DFT results

| Compound | Symmetry | Theory | Result |
|---|---|---|---|
| O2Zn2F5 | Cmmm, #65 | DFT-r2SCAN | PDOS(E_F) of zinc 3d orbitals per eV per atom of Zn 0.22; PDOS(E_F) of oxygen 2p orbitals per eV per atom of O 0.94; PDOS(E_F) of fluorine 2p orbitals per eV per atom of F 0.23 |
| Sr2Ir2Zn3 | C2/m | DFT-r2SCAN | PDOS(E_F) of strontium 4d orbitals per eV per atom of Sr 0.40; PDOS(E_F) of iridium 5d orbitals per eV per atom of Ir 0.50; PDOS(E_F) of zinc 3d orbitals per eV per atom of Zn 0.014 |
| Ni6ScP4 | P-6m2, #187 | DFT-r2SCAN | PDOS(E_F) of scandium 3d orbitals per eV per atom of Sc 0.38; PDOS(E_F) of nickel 3d orbitals per eV per atom of Ni 0.40; PDOS(E_F) of phosphorus 3p orbitals per eV per atom of P 0.27 |
| HfZrTiNi2Pd2As4 | Pm | DFT-r2SCAN | PDOS(E_F) of hafnium 5d orbitals per eV per atom of Hf 0.23; PDOS(E_F) of zirconium 4d orbitals per eV per atom of Zr 0.23; PDOS(E_F) of titanium 3d orbitals per eV per atom of Ti 0.56; PDOS(E_F) of nickel 3d orbitals per eV per atom of Ni 0.21; PDOS(E_F) of palladium 4d orbitals per eV per atom of Pd 0.078; PDOS(E_F) of arsenic 4s orbitals per eV per atom of As 0.006 |
| GaIn5Mg8 | I-4, #82 | DFT-r2SCAN | PDOS(E_F) of indium 5s orbitals per eV per atom of In 0.098; PDOS(E_F) of indium 5p orbitals per eV per atom of In 0.63; PDOS(E_F) of gallium 4s orbitals per eV per atom of Ga 0.067; PDOS(E_F) of gallium 4p orbitals per eV per atom of Ga 0.78 |
| PdNiY4 | C2/c, #15 | DFT-r2SCAN | PDOS(E_F) of yttrium 4d orbitals per eV per atom of Y 1.18; PDOS(E_F) of nickel 3d orbitals per eV per atom of Ni 0.29; PDOS(E_F) of palladium 4d orbitals per eV per atom of Pd 0.18 |
| ZrTiTaNb | F-43m | DFT-r2SCAN | PDOS(E_F) of zirconium 4d orbitals per eV per atom of Zr 1.02; PDOS(E_F) of titanium 3d orbitals per eV per atom of Ti 1.09; PDOS(E_F) of tantalum 5d orbitals per eV per atom of Ta 0.94; PDOS(E_F) of niobium 4d orbitals per eV per atom of Nb 1.16 |
| AlIr2TiY | I-4m2, #119 | DFT-r2SCAN | PDOS(E_F) of yttrium 4d orbitals per eV per atom of Y 0.71; PDOS(E_F) of titanium 3d orbitals per eV per atom of Ti 0.96; PDOS(E_F) of iridium 5d orbitals per eV per atom of Ir 0.33; PDOS(E_F) of aluminum 3p orbitals per eV per atom of Al 0.64 |
| ScTiRh4Al2 | P4/mmm | DFT-r2SCAN | PDOS(E_F) of scandium 3d orbitals per eV per atom of Sc 0.26; PDOS(E_F) of titanium 3d orbitals per eV per atom of Ti 0.73; PDOS(E_F) of rhodium 4d orbitals per eV per atom of Rh 0.50; PDOS(E_F) of aluminum 3p orbitals per eV per atom of Al 0.28 |
| Zn4Mg3Y | P4/mmm, #123 | DFT-r2SCAN | PDOS(E_F) of yttrium 4d orbitals per eV per atom of Y 1.28; PDOS(E_F) of zinc 3d orbitals per eV per atom of Zn 0.007 |
| HfGe | Pnma, #62 | DFT-r2SCAN | PDOS(E_F) of hafnium 5d orbitals per eV per atom of Hf 0.25; PDOS(E_F) of germanium 4s orbitals per eV per atom of Ge 0.013; PDOS(E_F) of germanium 4p orbitals per eV per atom of Ge 0.055 |
| full-Heusler SnMnCo2 | - | DFT-r2SCAN | PDOS(E_F) of cobalt 3d orbitals per eV per atom of Co 0.43; PDOS(E_F) of manganese 3d orbitals per eV per atom of Mn 0.32; PDOS(E_F) of tin 5s orbitals per eV per atom of Sn 0.025; PDOS(E_F) of tin 5p orbitals per eV per atom of Sn 0.18 |
| IrNi3Y4 | Pmm2, #25 | DFT-r2SCAN | PDOS(E_F) of yttrium 4d orbitals per eV per atom of Y 0.68; PDOS(E_F) of nickel 3d orbitals per eV per atom of Ni 0.42; PDOS(E_F) of iridium 5d orbitals per eV per atom of Ir 0.33 |
| La2NiPtSi4 | Amm2 | DFT-r2SCAN | PDOS(E_F) of lanthanum 5d orbitals per eV per atom of La 0.55; PDOS(E_F) of lanthanum 4f orbitals per eV per atom of La 0.082; PDOS(E_F) of nickel 3d orbitals per eV per atom of Ni 0.87; PDOS(E_F) of platinum 5d orbitals per eV per atom of Pt 0.41; PDOS(E_F) of silicon 3p orbitals per eV per atom of Si 0.25 |
| Zr2Ni3Sn2 | R3m | DFT-r2SCAN | PDOS(E_F) of zirconium 4d orbitals per eV per atom of Zr 0.52; PDOS(E_F) of nickel 3d orbitals per eV per atom of Ni 0.47; PDOS(E_F) of tin 5s orbitals per eV per atom of Sn 0.008; PDOS(E_F) of tin 5p orbitals per eV per atom of Sn 0.16 |
| PaCrAl | C2/m | DFT-r2SCAN | PDOS(E_F) of protactinium 6d orbitals per eV per atom of Pa 0.31; PDOS(E_F) of protactinium 5f orbitals per eV per atom of Pa 0.83; PDOS(E_F) of chromium 3d orbitals per eV per atom of Cr 0.86; PDOS(E_F) of aluminum 3p orbitals per eV per atom of Al 0.29 |